When K₅Ti₃ON₅ (space group C2, #5) is calculated with r2SCAN, the unit cell volume is 1074 Å³, the number of atoms in the cell is 56 and the volume per atom is 19.17 Å³. When LaTeCl (space group Pnma, #62) is calculated with r2SCAN+rVV10, the unit cell volume is 338.9 Å³ and the number of formula units Z is 4.